Simulation summary

We ran r²SCAN+rVV10 on Ba2SiTe2S2 (space group P21/m, No. 11) and found that its field gradient Vzz (Si) is 1.20 ×10²¹ V/m², its field gradient's asymmetry (Si) is 0.70, its field gradient Vzz (S) is 9.78 ×10²¹ V/m², its field gradient's asymmetry (S) is 0.05, its quadrupole coupling size (S) is 16.4 MHz and its highest NQR line (S) is 8.21 MHz.
We ran EAM (force field) on Ag5Al (space group P4/mmm) (+1.5% uniaxial strain along [100]) and found that its lowest optical phonon at the zone centre (negative if imaginary) is 51.22 cm⁻¹.
We ran DFT-r2SCAN on Zr3NiSi3 (space group C2/m, No. 12) and found that its elastic constant (C44) is 126 GPa, its elastic constant (C55) is 93.9 GPa, its elastic constant (C66) is 99.2 GPa, its elastic constant (C15) is -5.4 GPa, its elastic constant (C25) is 6.8 GPa and its elastic constant (C35) is 4.8 GPa.
When Ba2Zn6In (space group P-3m1, No. 164) is calculated with DFT-r2SCAN, the electrons per atom (filled shells, In 5p) is 3.5 and the band centre from the Fermi level (filled shells, In 5p) is -1.83 eV.